{"formula": "Co6AlGe", "sg": "P4/mmm", "xc": "r2SCAN", "remark": "metallic, and in good metals electrons carry most of the heat", "B/G": 2.05, "speed of longitudinal sound waves [km/s]": 6.24, "speed of sound (transverse waves) [km/s]": 3.39, "vm [km/s]": 3.78, "ΘD [K]": 502, "minimum lattice thermal conductivity [W/m·K]": 1.4}
{"formula": "Sr2Zn3InSn4", "sg": "P-4m2", "xc": "r2SCAN", "remark": "metallic, and in good metals electrons carry most of the heat", "B/G": 3.44, "speed of longitudinal sound waves [km/s]": 3.35, "speed of sound (transverse waves) [km/s]": 1.53, "vm [km/s]": 1.73, "ΘD [K]": 174, "minimum lattice thermal conductivity [W/m·K]": 0.41}
{"formula": "TaVW3", "sg": "Cmcm", "xc": "r2SCAN", "remark": "metallic, and in good metals electrons carry most of the heat", "B/G": 2.92, "speed of longitudinal sound waves [km/s]": 4.86, "speed of sound (transverse waves) [km/s]": 2.35, "vm [km/s]": 2.65, "ΘD [K]": 315, "minimum lattice thermal conductivity [W/m·K]": 0.85}
{"formula": "Tutton salt Cs2Zn(SO4)2·6H2O", "xc": "r2SCAN", "B/G": 2.88, "speed of longitudinal sound waves [km/s]": 3.71, "speed of sound (transverse waves) [km/s]": 1.81, "vm [km/s]": 2.03, "ΘD [K]": 267, "minimum lattice thermal conductivity [W/m·K]": 0.79}